With hybrid DFT (HSE06), we obtain for YTe₂S (space group No. 63) a computed band gap of 0.00 eV.
Calculations on C15 NbCr₂ (+2.4% uniaxial strain along [110]) with hybrid DFT (HSE06) yield a computed band gap of 0.00 eV.
With DFT (r2SCAN), we obtain for SrCo₂Ga₂ (space group No. 70) a computed band gap of 0.00 eV.
Calculations on ZrMo2O8 (space group P-3m1) (at 4.5 GPa) with hybrid DFT (HSE06) yield a computed band gap of 4.37 eV.
Calculations on CdCN₂ (space group No. 166) (-0.75% uniaxial strain along [1-100]) with HSE06@PBE yield a computed band gap of 3.53 eV.
With DD-RSH-CAM with spin-orbit coupling, we obtain for SrAu₂SiSe₄ (space group No. 20) a computed band gap of 1.56 eV.
Calculations on Be₂CdZn₂S₅ (space group No. 160) (+3% biaxial strain in the (11-20) plane, other dimensions held) with hybrid DFT (HSE06) yield a computed band gap of 2.89 eV.
Calculations on Cs₂CdCl₂F₂ (space group No. 139) with hybrid DFT (HSE06) yield a computed band gap of 5.35 eV.